According to DFT (PBEsol), TiSiC2 [P-4m2] (+2% biaxial strain in the (110) plane) has a strain normal to the (110) plane of -3.012 %.